Computed values

- tetragonal Ga8Zn2Cu in P4/mmm, No. 123: DFT (r2SCAN) ΔE_hull 123 meV atom⁻¹, cohesive energy of the solid 2.59 eV per atom, DOS at the Fermi level 0.34 per eV per atom, unrenormalized Sommerfeld coefficient γ_0 8.8 mJ/(mol K²), density 6.81 g/cm³
- tetragonal AlBeCdCuTe4 in I-4, No. 82: first-order quasi-harmonic phonons in HSE06 (with r²SCAN's k-mesh correction) orientationally averaged CLTE at T = 300 K calculated with HSE06 9.2 ppm/°C, HSE06 average coefficient of linear thermal expansion between 300 and 1000 K 9.9 ppm/°C, HSE06-calculated mean Grüneisen constant at 300 K 0.99, isochoric temperature derivative of pressure at 300 K from the HSE06 hybrid functional 1.36 MPa/K, B_Reuss at 300 K from HSE06 48.5 GPa, constant-pressure heat capacity C_p at 300 K (HSE06) 186.4 J/(mol K)
- tetragonal SnMg2SiN4 in I-42m, No. 121: DFT (r2SCAN) V(300 K) 12.18 Å3/atom, ρ(300 K) 4.29 g/cm³, bulk modulus without zero-point or thermal effects 164 GPa, bulk modulus of elasticity at 0 K 160 GPa, bulk modulus of elasticity at 300 K 159 GPa, Cp at 300 K 134.4 J/(mol K)
- hexagonal Pt3Mg2Sc3 in P63/mcm, No. 193: DFT (r2SCAN) ΔE_hull 0.0 meV atom⁻¹, cohesive energy of the solid 5.11 eV per atom, DOS at the Fermi level 0.68 per eV per atom, unrenormalized Sommerfeld coefficient γ_0 12.80 mJ/(mol K²), density 8.44 g/cm³, heat of formation with spin-orbit effects included -1.030 eV per atom